Simulation summary

At the r²SCAN+rVV10 level, Cl4Y (C2/m) shows an E_above_hull of 57 meV/atom, a cohesive energy E_c of 4.07 eV per atom and a ρ of 2.26 g/cc.
According to r2SCAN, KN2P (I-42d) has an E_above_hull of 0.0 meV/atom, a cohesive energy E_c of 4.16 eV per atom and a ρ of 3.29 g/cc.